## CsRb3Sn4I12 (Im-3)
r²SCAN+rVV10 results
unit cell volume: 1806 Å³
number of formula units Z: 2

## 4H-Ag (P63/mmc)
MACE-MPA-0 (machine-learned potential) results
unit cell volume (4 atoms): 72.10 Å³

## wurtzite ZnTe (P63mc)
PBE+D3(BJ) results
unit cell volume (Z = 2): 114.1 Å³

## tetragonal O4Sn2Ti (P4_2/mbc)
r²SCAN results
unit cell volume: 431.5 Å³
number of atoms in the cell: 28

## monoclinic LaS4V (P2_1/c)
r²SCAN+rVV10 results
unit cell volume (Z = 4): 565.7 Å³
volume per atom: 23.57 Å³

## Cr3Pt4Cu (P4/mmm)
SevenNet-l3i5 (machine-learned potential) results
remark: not the ground state
unit cell volume (8 atoms): 110.6 Å³

## Ga4Sb2O9 (Pbam)
r²SCAN results
unit cell volume: 383.7 Å³
number of formula units Z: 2

## Ti2RhAl3 (Cmmm)
GGA-PBEsol results
unit cell volume: 179.3 Å³
number of formula units Z: 2
volume per atom: 14.94 Å³

## monoclinic Mg2O6SiSn (Cm)
AM05 results
unit cell volume: 238.5 Å³
number of formula units Z: 2

## orthorhombic B2BeC2 (Pnnm)
r²SCAN results
unit cell volume: 61.50 Å³
number of formula units Z: 2
volume per atom: 6.150 Å³

## rhombohedral Hg4S3Se2Zn (R3m)
Stillinger-Weber (force field) results
unit cell volume (hexagonal axes): 756.8 Å³
number of formula units Z: 3

## hexagonal InPd2Sr (P6_3/mmc)
SevenNet-l3i5 (machine-learned potential) results
unit cell volume (Z = 2): 193.6 Å³

## CaF2-type NiSi2
r²SCAN results
unit cell volume: 156.1 Å³
number of atoms in the cell: 12

## rhombohedral CGeSi6 (R3m)
HSE12s+SOC results
unit cell volume (hexagonal axes): 431.3 Å³
number of formula units Z: 3
volume per atom: 17.97 Å³

## CsGaH2 (Cmcm)
r²SCAN results
unit cell volume: 360.3 Å³
number of formula units Z: 4

## rocksalt CaSe
LDA results
unit cell volume (Z = 4): 195.2 Å³